When Rb2PaNpTe4 [P2/m] is calculated with r²SCAN+rVV10, the resistivity times mean free path along worst axis is 359 ×10⁻¹⁶ Ω m² and the spin polarisation of current is 100 %. We ran WC on Ag1 Pt4 Sr1 [F4̄3m] and found that its density of states within about 0.2 eV of the Fermi level is 0.598 states/eV per atom. When cobalt sesquisulfide (Co₂S₃) [P3̄1c] is calculated with r²SCAN, the electrons per atom (filled shells, Co 3d) is 7.6, the band centre from the Fermi level (filled shells, Co 3d) is -2.14 eV, the electrons per atom (filled shells, S 3p) is 4.5 and the band centre from the Fermi level (filled shells, S 3p) is -4.02 eV. We ran r²SCAN on the La2 Mg1 S5 Zn1 (010) surface [Cmc2₁] (outermost layer S, subsurface Mg, from the bulk band edges) and found that its surface electron affinity is 4.18 eV. When sodium zinc diphosphate (Na₂ZnP₂O₇) [P4₂/mnm] is calculated with r²SCAN, the mean Bader basin volume (Na) is 9.2 Å³, the mean Bader basin volume (Zn) is 10.2 Å³, the mean Bader basin volume (P) is 2.9 Å³ and the mean Bader basin volume (O) is 16.7 Å³. We ran r²SCAN+SOC on Ge1 Hg2 O4 [Fddd] (remark: The undoped crystal's own electrons and holes change the coefficient by 10 μV/K or more up to 10¹⁸ per cm³ at 900 K, and the second set's often at heavier doping and lower temperature too. Those values hang on the gap, and on giving electrons and holes the same relaxation time. r2SCAN usually makes a gap too narrow. HSE06 gives these bands a gap of 2.47 eV) and found that its undoped Seebeck coefficient with scattering by density of states (900 K) is -837 μV/K. When Cd2HgMgSe4 [Pmm2] (on the lattice of Cd2HgMgS4) is calculated with PBEsol, the lowest optical phonon at the zone centre (negative if imaginary) is -27.86 cm⁻¹. When p-type carriers in Cu2 Nb8 O21 [C2/m] is calculated with r²SCAN+SOC (remark: The undoped crystal's own electrons and holes change the coefficient by 10 μV/K or more up to 10¹⁸ per cm³ at 600 K and up to 10¹⁹ at 900 K, and the second set's often at heavier doping and lower temperature too. Those values, of which some even have their sign reversed, hang on the gap, and on giving electrons and holes the same relaxation time. r2SCAN usually makes a gap too narrow. HSE06 gives these bands a gap of 2.09 eV; The holes are so heavy that they may hop rather than move in bands, which the calculation assumes), the Seebeck coefficient at 900 K (doping 1e+18 per cm³) is -280 μV/K, the Seebeck coefficient at 900 K (doping 1e+19 per cm³) is 308 μV/K, the Seebeck coefficient at 900 K (doping 1e+20 per cm³) is 405 μV/K and the Seebeck coefficient at 900 K (doping 1e+21 per cm³) is 205 μV/K.